First-principles data

tetragonal CuAl3As2Se2 (P-4m2, no. 115) was studied in DFT-r2SCAN, where its cell volume V (8 atoms) equals 177.9 Å³.